Simulation summary

MoS<sub>4</sub>W (P-6m2)
functional: optB88-vdW
unit cell volume: 110.8 Å³
number of atoms in the cell: 6